* CaCuScTeSe2 (Cmcm): r²SCAN electron occupation of the 3d subshell per copper atom 9.8, Cu 3d-band center vs. VBM (occupied states) -2.72 eV, electron occupation of the 3d subshell per scandium atom 1.7, electron occupation of the 5s subshell per tellurium atom 1.8, Te 5s-band center vs. VBM (occupied states) -11.60 eV, electron occupation of the 5p subshell per tellurium atom 4.9
* Sr2Mg5In3 (Ibam): r²SCAN electron occupation of the 5s subshell per indium atom 1.6, occupied In 5s band center relative to the Fermi level -5.41 eV, electron occupation of the 5p subshell per indium atom 3.6, occupied In 5p band center relative to the Fermi level -1.58 eV
* ZrRuSn (P$\bar{6}$2m): r²SCAN electron occupation of the 5p subshell per tin atom 2.8, occupied Sn 5p band center relative to the Fermi level -3.36 eV
* Y$_{3}$Mg$_{2}$Pd$_{2}$ (Cmmm): r²SCAN electron occupation of the 4d subshell per yttrium atom 2.2, occupied Y 4d band center relative to the Fermi level -1.62 eV, electron occupation of the 4d subshell per palladium atom 9.4, occupied Pd 4d band center relative to the Fermi level -3.42 eV
* YCo$_{3}$GeB (P6/mmm): r²SCAN electron occupation of the 4d subshell per yttrium atom 2.2, occupied Y 4d band center relative to the Fermi level -2.71 eV, electron occupation of the 3d subshell per cobalt atom 7.9, occupied Co 3d band center relative to the Fermi level -1.80 eV, electron occupation of the 4s subshell per germanium atom 1.3, occupied Ge 4s band center relative to the Fermi level -9.59 eV
* Y$_{5}$Ge$_{2}$Sb$_{2}$ (Cmce): r2SCAN+rVV10 electron occupation of the 4d subshell per yttrium atom 2.0, occupied Y 4d band center relative to the Fermi level -2.53 eV, electron occupation of the 4s subshell per germanium atom 1.4, occupied Ge 4s band center relative to the Fermi level -8.59 eV, electron occupation of the 4p subshell per germanium atom 3.2, occupied Ge 4p band center relative to the Fermi level -2.40 eV
* Y$_{3}$Zn$_{4}$Ga$_{4}$ (Immm): r²SCAN electron occupation of the 4d subshell per yttrium atom 2.3, occupied Y 4d band center relative to the Fermi level -2.27 eV, electron occupation of the 3d subshell per zinc atom 9.9, occupied Zn 3d band center relative to the Fermi level -7.68 eV, electron occupation of the 4s subshell per gallium atom 1.3, occupied Ga 4s band center relative to the Fermi level -6.74 eV
* La$_{3}$Pt$_{8}$Sb (R3m): r²SCAN electron occupation of the 5d subshell per lanthanum atom 2.1, occupied La 5d band center relative to the Fermi level -3.44 eV, electron occupation of the 4f subshell per lanthanum atom 0.2, occupied La 4f band center relative to the Fermi level -2.51 eV, electron occupation of the 5d subshell per platinum atom 8.9, occupied Pt 5d band center relative to the Fermi level -3.45 eV
* Mn$_{3}$Fe$_{3}$Ge$_{2}$ (P$\bar{6}$m2): r²SCAN electron occupation of the 4p subshell per germanium atom 3.4, occupied Ge 4p band center relative to the Fermi level -4.23 eV
* AgBi$_{2}$Se$_{3}$F (P2$_{1}$/m): r²SCAN electron occupation of the 4d subshell per silver atom 9.9, Ag 4d-band center vs. VBM (occupied states) -3.47 eV, electron occupation of the 6s subshell per bismuth atom 2.0, Bi 6s-band center vs. VBM (occupied states) -10.38 eV, electron occupation of the 6p subshell per bismuth atom 1.8, Bi 6p-band center vs. VBM (occupied states) -3.62 eV
* La2IrAgC (P4/mmm): r²SCAN electron occupation of the 5d subshell per lanthanum atom 2.1, occupied La 5d band center relative to the Fermi level -2.44 eV, electron occupation of the 4f subshell per lanthanum atom 0.2, occupied La 4f band center relative to the Fermi level -2.18 eV, electron occupation of the 5d subshell per iridium atom 7.6, occupied Ir 5d band center relative to the Fermi level -3.13 eV
* K$_{3}$Ge$_{2}$Nb$_{3}$O$_{13}$ (P$\bar{6}$2m): r²SCAN electron occupation of the 4d subshell per niobium atom 2.5, Nb 4d-band center vs. VBM (occupied states) -3.46 eV, electron occupation of the 2p subshell per oxygen atom 5.0, O 2p-band center vs. VBM (occupied states) -2.17 eV
* Li$_{2}$PtPoO$_{6}$ (Pnn2): r²SCAN electron occupation of the 5d subshell per platinum atom 7.5, Pt 5d-band center vs. VBM (occupied states) -3.95 eV, electron occupation of the 6p subshell per polonium atom 1.4, Po 6p-band center vs. VBM (occupied states) -5.47 eV, electron occupation of the 2p subshell per oxygen atom 5.0, O 2p-band center vs. VBM (occupied states) -3.20 eV
* LaMgAgSn$_{2}$ (I$\bar{4}$m2): r²SCAN electron occupation of the 5d subshell per lanthanum atom 2.2, occupied La 5d band center relative to the Fermi level -2.27 eV, electron occupation of the 4f subshell per lanthanum atom 0.2, occupied La 4f band center relative to the Fermi level -1.37 eV, electron occupation of the 4d subshell per silver atom 9.8, occupied Ag 4d band center relative to the Fermi level -5.40 eV
* C$_{3}$H$_{9}$Li$_{2}$NO$_{7}$S (P$\bar{1}$): r2SCAN+rVV10 electron occupation of the 1s subshell per hydrogen atom 0.5, H 1s-band center vs. VBM (occupied states) -5.50 eV, electron occupation of the 3p subshell per sulfur atom 1.2, S 3p-band center vs. VBM (occupied states) -5.75 eV
* Hg3GaBr (C2): r2SCAN+rVV10 electron occupation of the 5d subshell per mercury atom 9.9, occupied Hg 5d band center relative to the Fermi level -7.28 eV, electron occupation of the 4s subshell per gallium atom 1.7, occupied Ga 4s band center relative to the Fermi level -5.91 eV, electron occupation of the 4p subshell per gallium atom 2.3, electron occupation of the 4p subshell per bromine atom 5.5